As₂Cd (I4₁22) | optB88-vdW | cell volume (Z = 4): 317.5 Å³ | volume per atom: 26.46 Å³
HfZrO4 (I41/a) | DFT (PBE) | unit cell volume: 273.5 Å³ | number of atoms in the cell: 24
AuHfSc₂ (P4/mmm) | PET-OMat-S (machine-learned potential) | cell volume V: 85.70 Å³ | number of formula units Z: 1
I₄LiY (P2/m) | rev-vdW-DF2 | unit cell volume (6 atoms): 221.7 Å³
RbKC2 (Pmm2) | r2SCAN meta-GGA | cell volume V (8 atoms): 211.5 Å³
Mg2As2S4BrCl (Cm) | B3LYP+SOC | unit cell volume: 512.4 Å³ | number of formula units Z: 2
Al₆As₇Ga (I4̄m2) | PET-OMat-S (machine-learned potential) | unit-cell volume (28 atoms): 660.4 Å³
Fe₄MnNi₂Pt₄Ru (P4mm) | PET-OMat-S (machine-learned potential) | cell volume: 161.1 Å³ | number of atoms in the cell: 12
Cu₂Pt₉Zn (P4/mmm) | r2SCAN meta-GGA | volume of the conventional unit cell (Z = 1): 174.5 Å³ | volume per atom: 14.54 Å³
C₂GeSi₃ (P6₃mc) | TPSS | unit cell volume: 156.3 Å³ | number of formula units Z: 2 | volume per atom: 13.03 Å³
Ge₃HfO₉Ti₂ (P4mm) | rVV10 | cell volume (15 atoms): 199.3 Å³
Al₂CuNi₃Ti₂ (P4̄m2) | MACE-MPA-0 (machine-learned potential) | cell volume V (8 atoms): 103.7 Å³
ordered Zr₀.₇₅Ti₀.₂₅NiSn (P4̄3m) | DFT (PBEsol) | cell volume V (12 atoms): 218.7 Å³
Al₅Nb (P6₃22) | DFT (PBE) | cell volume V: 196.3 Å³ | number of atoms in the cell: 12 | volume per atom: 16.36 Å³
Cu₃GeLa₄ (Pmm2) | HISS | cell volume V (Z = 1): 210.5 Å³
AlAs₃Ga₃Sb (R3m) | N12 | volume of the unit cell (hexagonal axes): 574.6 Å³ | number of formula units Z: 3
Mo₄Nb (Fmmm) | HSE12s | unit cell volume: 315.7 Å³ | number of formula units Z: 4
Mg₂NiO₃ (P3₁12) | r2SCAN+U | cell volume V: 166.3 Å³ | number of formula units Z: 3 | volume per atom: 9.240 Å³
Sm2O3 (Ia-3) | r2SCAN meta-GGA | unit cell volume: 1307 Å³ | number of atoms in the cell: 80
V6MnGa5 (Cmmm) | r2SCAN meta-GGA | volume of the unit cell: 338.6 Å³ | number of formula units Z: 2
Ga2PAs (Pmc21) | DFT-LDA | cell volume V (8 atoms): 169.2 Å³
Mg3La3Pt2Li (P-62m) | r2SCAN meta-GGA | cell volume V: 220.4 Å³ | number of atoms in the cell: 9
Ho₃MnNi₄Sb₄ (P4̄3m) | r2SCAN meta-GGA | unit cell volume (Z = 1): 240.7 Å³
Cu₃PSb (P6̄m2) | PET-OMat-S (machine-learned potential) | volume of the conventional unit cell: 94.77 Å³ | number of atoms in the cell: 5 | volume per atom: 18.95 Å³